r²SCAN and r²SCAN+rVV10 predicts that BaInAlTe4 (P4/nbm) has a frequency of the highest polar LO mode of 328 1/cm.

r²SCAN and r²SCAN+rVV10 predicts that Mg₂TeSe (P3m1) has a frequency of the highest polar LO mode of 327 1/cm.

r²SCAN+U and HSE06 gives SrZnFeP₂O₈ (P1̄) a frequency of the highest polar LO mode of 1183 1/cm.

r²SCAN and r²SCAN+rVV10 gives Ca₅Sb₃F (I4/mcm) a frequency of the highest polar LO mode of 330 1/cm.

r²SCAN and r²SCAN+rVV10 predicts that Ag6TaVS8 (P-4m2) has a frequency of the highest polar LO mode of 406 1/cm.

r2SCAN predicts that FeSr₂H₆ (Fm3̄m) has a frequency of the highest polar LO mode of 1567 1/cm.

r2SCAN predicts that GaIn₃O₆ (Ia3̄) has a frequency of the highest polar LO mode of 626 1/cm.

r²SCAN and HSE06 predicts that EuSnF7 (P21) has a frequency of the highest polar LO mode of 642 1/cm.

r²SCAN and r²SCAN+rVV10 predicts that C18H6Mg3O12 (R-3) has a frequency of the highest polar LO mode of 3166 1/cm.

r²SCAN+U and HSE06 gives FeTi₄P₆O₂₄ (P1̄) a frequency of the highest polar LO mode of 1291 1/cm.

r²SCAN and r²SCAN+rVV10 predicts that K4PdP2S8 (P-1) has a frequency of the highest polar LO mode of 625 1/cm.

r²SCAN and r²SCAN+rVV10 predicts that K4(CO3)2·3H2O (C2/c) has a frequency of the highest polar LO mode of 3391 1/cm.

r²SCAN and HSE06 gives Dy3FeGaS7 (P63) a frequency of the highest polar LO mode of 405 1/cm.

r2SCAN predicts that La3Ga5SiO14 (P3) has a frequency of the highest polar LO mode of 983 1/cm.

r²SCAN and HSE06 predicts that CuSrAs₂O₇ (P2₁/c) has a frequency of the highest polar LO mode of 932 1/cm.

r²SCAN and r²SCAN+rVV10 gives PtSe2 (R-3m) a frequency of the highest polar LO mode of 231 1/cm.